DFT results

When AuPd (#164) (3/3 SL) is calculated with GGA-PBEsol, the cell volume per atom is 16.0 Å³ per atom.
We ran r2SCAN with HSE06 band edges on interstitial O in SrZrO3 (Pnma) (in the growth that favours it most) and found that its formation energy (charge +1, Fermi level at VBM) is 1.20 eV, its formation energy (charge 0, Fermi level at VBM) is 2.00 eV, its formation energy (charge -1, Fermi level at VBM) is 4.81 eV and its formation energy (charge -2, Fermi level at VBM) is 7.41 eV.
When AuRh2Zr3 (#123) is calculated with r²SCAN, the electronic DOS at the Fermi energy is 0.90 per eV per atom.
When anti-Ruddlesden–Popper Ca4As2O is calculated with r²SCAN, the electronic contribution to the dielectric constant is 6.93, the ε_ion is 16.3, the refractive index is 2.63, the n_max − n_min is 0.093, the R (below E_g) is 0.202 and the electronic part of the polarisability (α_el) is 25.1 Å³ per formula unit.
When the Ca_Pr defect in HoPr3O6 (#148) is calculated with r2SCAN, against HSE06's band edges (remark: 4f levels left out), the ionization energy of the deepest defect level, measured from the nearer band edge is 0.87 eV and the acceptor level above the VBM is 0.87 eV.
We ran r²SCAN on AgBC4N4 (#215) and found that its cell volume per atom is 18.9 Å³ per atom.
We ran r2SCAN+rVV10 on a-Ge0.35Te0.65 (remark: a learned potential made the glass) and found that its dens. is 5.44 g/cc.
When EuBN2 (#167) is calculated with r²SCAN, the mean Eu Bader volume is 15.6 Å^3, the mean B Bader volume is 2.1 Å^3 and the mean N Bader volume is 14.9 Å^3.